Calculated properties

[r²SCAN+rVV10] C10H11NO8Zn [#4]: monolayer electron affinity = 4.50 eV, layer thickness d (between outermost atomic centres) = 12.20 Å, bulk layer spacing d = 11.26 Å, nearest atom-pair distance across the interlayer gap = 1.56 Å
[r²SCAN+rVV10] BiTl3O3 [#11]: monolayer electron affinity = 3.25 eV, layer thickness d (between outermost atomic centres) = 7.42 Å, strain ε of the layer when freed from the bulk = 0.0 %, bulk layer spacing d = 9.78 Å, nearest atom-pair distance across the interlayer gap = 3.42 Å
[r²SCAN+rVV10] Pm2GeCl2 [#166] (remark: 4f levels left out): monolayer electron affinity = 4.30 eV, layer thickness d (between outermost atomic centres) = 6.50 Å, strain ε of the layer when freed from the bulk = 0.0 %, bulk layer spacing d = 9.28 Å, nearest atom-pair distance across the interlayer gap = 3.70 Å